- tetragonal SrCaMg2Cu4 (P4/mmm, tetragonal), SL with (m, n) = (1, 1): LDA theoretical band gap 0.0 eV
- triclinic Li2AgTaSeS3 (P1, triclinic): HSE06 theoretical band gap 0.7 eV
- BiTeSe3 (P21/m): HSE06 theoretical band gap 0.0 eV
- monoclinic SrMnInCl5 (C2/c, monoclinic): HSE06 theoretical band gap 4.6 eV
- trigonal Sn3Ge3Si2 (P3m1, trigonal): optB88-vdW theoretical band gap 0.0 eV
- rhombohedral CsGeBr3 (R3m): r2SCAN theoretical band gap 1.6 eV
- tetragonal Ta4Al (I4/m, tetragonal): r2SCAN+D3(BJ) theoretical band gap 0.0 eV
- triclinic BiSbS4 (P1, triclinic), P1 site ordering, fraction of unlike pairs = 60%: evGW@r2SCAN (remark: doubtful: the step to a band edge, which was taken from another method's bands, may not hold here) theoretical band gap 1.4 eV
- tetragonal NaMg2InSe4 (I-42m, tetragonal): HSE06 theoretical band gap 3.0 eV
- hcp cadmium, uniaxial [11-20] strain of -1.5%: LDA theoretical band gap 0.0 eV; vs experiment: unstrained Cd (P63/mmc): band gap = 0 eV (a metal, no gap)
- monoclinic lead hexathiohypodiphosphate (P21/c, monoclinic): HSE06 theoretical band gap 2.9 eV; vs experiment: band gap = 2.46 eV (monoclinic)
- orthorhombic BaPdS2 (Cmcm, orthorhombic), -3% (001) biaxial strain, out-of-plane dimension fixed: TASK theoretical band gap 0.7 eV